{"compound": "La2Pd5Ga5 intermetallic", "space_group": "Pmmm, No. 47", "method": "r2SCAN", "hull distance [meV per atom]": 36, "energy of cohesion [eV atom⁻¹]": 4.35, "density of states at the Fermi energy [per eV per atom]": 0.52, "γ_band [mJ/(mol K²)]": 14.8, "ρ [g/cm^3]": 8.72}
{"compound": "Sr3Mn2RhO9 (strontium manganese rhodium oxide)", "space_group": "P-3m1, No. 164", "method": "r²SCAN+U", "hull distance [meV per atom]": 56, "density of states at the Fermi energy [per eV per atom]": 0.25, "γ_band [mJ/(mol K²)]": 8.8, "ρ [g/cm^3]": 5.98}
{"compound": "CaIr4B4", "space_group": "P42/nmc", "method": "r2SCAN", "hull distance [meV per atom]": 96, "energy of cohesion [eV atom⁻¹]": 6.61, "density of states at the Fermi energy [per eV per atom]": 0.37, "γ_band [mJ/(mol K²)]": 7.83, "ρ [g/cm^3]": 13.24, "formation energy per atom including spin-orbit coupling [eV atom⁻¹]": -0.434}
{"compound": "FeRhSi (iron rhodium silicide)", "space_group": "P4/nmm, No. 129", "method": "r2SCAN", "hull distance [meV per atom]": 22, "energy of cohesion [eV atom⁻¹]": 5.50, "density of states at the Fermi energy [per eV per atom]": 0.26, "γ_band [mJ/(mol K²)]": 1.83, "ρ [g/cm^3]": 8.17}
{"compound": "NiV2Se6", "space_group": "C2/m", "method": "r²SCAN+rVV10", "hull distance [meV per atom]": 76, "energy of cohesion [eV atom⁻¹]": 4.05, "density of states at the Fermi energy [per eV per atom]": 0.27, "γ_band [mJ/(mol K²)]": 5.67, "ρ [g/cm^3]": 5.90}
{"compound": "Ba2Bi3 intermetallic", "space_group": "P4/mbm, No. 127", "method": "r²SCAN+rVV10", "hull distance [meV per atom]": 57, "energy of cohesion [eV atom⁻¹]": 3.31, "density of states at the Fermi energy [per eV per atom]": 0.59, "γ_band [mJ/(mol K²)]": 6.95, "ρ [g/cm^3]": 7.80, "formation energy per atom including spin-orbit coupling [eV atom⁻¹]": -0.888}
{"compound": "Ti8C5 (titanium carbide)", "space_group": "R-3m, No. 166", "method": "r2SCAN", "hull distance [meV per atom]": 21, "energy of cohesion [eV atom⁻¹]": 6.66, "density of states at the Fermi energy [per eV per atom]": 0.34, "γ_band [mJ/(mol K²)]": 10.3, "ρ [g/cm^3]": 4.58}
{"compound": "NbCuSn intermetallic", "space_group": "Pnma, No. 62", "method": "r2SCAN", "hull distance [meV per atom]": 60, "energy of cohesion [eV atom⁻¹]": 4.58, "density of states at the Fermi energy [per eV per atom]": 0.11, "γ_band [mJ/(mol K²)]": 0.78, "ρ [g/cm^3]": 8.91, "formation energy per atom including spin-orbit coupling [eV atom⁻¹]": -0.052}
{"compound": "VMo2Cr intermetallic", "space_group": "P4/mmm, No. 123", "method": "r2SCAN", "hull distance [meV per atom]": 107, "energy of cohesion [eV atom⁻¹]": 4.85, "density of states at the Fermi energy [per eV per atom]": 0.47, "γ_band [mJ/(mol K²)]": 4.48, "ρ [g/cm^3]": 8.80}
{"compound": "Zr2CoPd", "space_group": "C2/m", "method": "r2SCAN", "hull distance [meV per atom]": 4, "energy of cohesion [eV atom⁻¹]": 5.55, "density of states at the Fermi energy [per eV per atom]": 0.51, "γ_band [mJ/(mol K²)]": 4.84, "ρ [g/cm^3]": 8.21}
{"compound": "Zr4Ir3Pt intermetallic", "space_group": "Pm, No. 6", "method": "r2SCAN", "hull distance [meV per atom]": 13, "energy of cohesion [eV atom⁻¹]": 7.24, "density of states at the Fermi energy [per eV per atom]": 0.74, "γ_band [mJ/(mol K²)]": 14.08, "ρ [g/cm^3]": 12.71, "formation energy per atom including spin-orbit coupling [eV atom⁻¹]": -1.006}
{"compound": "Y7Pd2Te2", "space_group": "Imm2", "method": "r2SCAN", "hull distance [meV per atom]": 0.0, "energy of cohesion [eV atom⁻¹]": 4.72, "density of states at the Fermi energy [per eV per atom]": 0.73, "γ_band [mJ/(mol K²)]": 18.9, "ρ [g/cm^3]": 5.95, "formation energy per atom including spin-orbit coupling [eV atom⁻¹]": -0.934}